{"compound": "ScIrTe3", "space_group": "R-3", "method": "r2SCAN+rVV10", "cell volume V (hexagonal axes, Z = 6) [Å³]": 774.3, "volume per atom [Å³]": 25.81}